| formula | observed | functional | remark | electron Schottky barrier [eV] | hole Schottky barrier [eV] |
|---|---|---|---|---|---|
| GaSb (100) contacted by In | In on GaSb: Schottky barrier for electrons = 0.6 eV (300 K, n-type, highest reported value) | r²SCAN with HSE06 band edges | this method failed a lab check: a barrier's change between two contacts on one III–V crystal; this method failed a lab check: a barrier's change between two nitrides or other such compounds on Si or Ge | 0.55 | -0.01 |